Simulation summary

| compound | space group | functional | plasma frequency ω<sub>p</sub> [eV] | r.m.s. Fermi speed [×10⁵ m/s] | figure of merit ρ<sub>0λ</sub> [×10⁻¹⁶ Ω m²] | ω<sub>p</sub>,min [eV] | largest principal plasma frequency [eV] | resistivity–mean free path product along the best axis [×10⁻¹⁶ Ω m²] |
|---|---|---|---|---|---|---|---|---|
| CaNb<sub>3</sub>O<sub>8</sub> | Cm, no. 8 | DFT (r2SCAN) | 0.44 | 1.22 | 348 | 0.10 | 0.73 | 135 |
| RhTa<sub>2</sub>Ti<sub>5</sub> | Fmm2, no. 42 | DFT (r2SCAN) | 4.27 | 2.96 | 9.11 | 4.01 | 4.43 | 8.72 |
| Rh<sub>2</sub>Sc<sub>2</sub>Zn<sub>15</sub> | R-3m, no. 166 | DFT (r2SCAN) | 3.33 | 4.65 | 22.7 | 3.06 | 3.81 | 18.8 |
| EuNaPd<sub>2</sub>Sn<sub>4</sub> | Amm2, no. 38 | DFT (r2SCAN) | 4.41 | 6.48 | 17.3 | 4.20 | 4.54 | 15.9 |
| TiTaP | Pnma | DFT (r2SCAN) | 3.06 | 3.41 | 19.3 | 2.71 | 3.24 | 17.1 |
| CuPd<sub>2</sub>Rh | P4/mmm, no. 123 | DFT (r2SCAN) | 6.20 | 6.15 | 9.34 | 5.64 | 6.46 | 8.20 |
| Cu<sub>2</sub>Pt<sub>5</sub>Si | Pbam, no. 55 | DFT (r2SCAN) | 3.90 | 3.85 | 14.2 | 3.59 | 4.18 | 13.3 |
| Al<sub>3</sub>MgNi<sub>4</sub> | R-3m, no. 166 | DFT (r2SCAN) | 6.44 | 6.58 | 8.20 | 6.01 | 6.64 | 7.69 |